| formula | symmetry | case | method | result |
|---|---|---|---|---|
| RhAs2 | Pnnm | - | DFT (r2SCAN) | daylight through a 10 nm film 27 %; width of hyperbolic range 0.22 eV; mean interband ε2 from 800 to 2500 nm 6.4 |
| F1 Fe1 Se1 | P3m1 | - | TM | computed band gap 0.0 eV |
| Cr1 Ni3 Sb4 | P3̄m1 | - | DFT (r2SCAN) | plasma frequency 4.69 eV; rms Fermi velocity 5.91 ×10⁵ m/s; resistivity times mean free path 14.3 ×10⁻¹⁶ Ω m²; lowest plasma frequency 3.77 eV; highest plasma frequency 5.08 eV; resistivity times mean free path along best axis 12.3 ×10⁻¹⁶ Ω m² |
| Ag5 K1 S3 | P6̄2c | Ag vacancy (V_Ag), 6g (0.47, 0, 0), in the defect's most favourable growth limit | r²SCAN with HSE06 band edges | formation energy with Fermi level in mid gap 0.76 eV |